First-principles data

## fluorite-type NiSi2
DFT (PBEsol) results
volume of the unit cell: 156.6 Å³
number of formula units Z: 4

## tetragonal Sr2NiPt3Si4 (P-4m2, no. 115)
MACE-MPA-0 (machine-learned potential) results
cell volume (Z = 1): 181.9 Å³

## monoclinic Mg4Ti3O10 (C2/c, no. 15)
hybrid DFT (HSE06) results
cell volume V: 1489 Å³
number of formula units Z: 8

## Y4HfZrO10 (Amm2)
DFT (r2SCAN) results
unit cell volume (32 atoms): 497.2 Å³
volume per atom: 15.54 Å³

## Ga2Al2P3N (Fmm2)
DFT (PBE) results
cell volume: 573.6 Å³
number of atoms in the cell: 32

## tetragonal ScAsSe (I4/mmm, no. 139)
DFT (r2SCAN) results
conventional cell volume (Z = 4): 236.1 Å³

## cubic perovskite TlGeI3
DFT (PBEsol) results
volume of the conventional unit cell (5 atoms): 187.8 Å³

## monoclinic In6P3Sb2As (Cm, no. 8)
DFT (PBEsol) results
cell volume (Z = 2): 691.0 Å³

## Sr7CaNi2S12 (R32)
DFT (PBEsol) results
unit-cell volume (hexagonal axes): 1482 Å³
number of formula units Z: 3
volume per atom: 22.45 Å³

## trigonal PbAlVO5 (P3_1, no. 144)
r2SCAN+rVV10 results
volume of the conventional unit cell: 351.8 Å³
number of atoms in the cell: 24

## tetragonal AuAg2In2 (I4mm, no. 107)
hybrid DFT (HSE06) results
volume of the unit cell: 202.1 Å³
number of atoms in the cell: 10

## HfTa3C2 (P3m1)
DFT (r2SCAN) results
unit cell volume: 85.98 Å³
number of atoms in the cell: 6

## CdZn3SeTe3 (P4/mmm)
PET-OMat-S (machine-learned potential) results
unit cell volume: 194.4 Å³
number of formula units Z: 1
volume per atom: 24.30 Å³

## VCr2N3 (P-6m2)
DFT (PBEsol) results
unit cell volume: 48.21 Å³
number of formula units Z: 1

## orthorhombic Pt3Cu2Al (Cmmm, no. 65)
DFT (r2SCAN) results
volume of the conventional unit cell: 327.7 Å³
number of atoms in the cell: 24

## orthorhombic Al5Ge (Cmmm, no. 65)
DFT (PBEsol) results
cell volume V (Z = 2): 197.9 Å³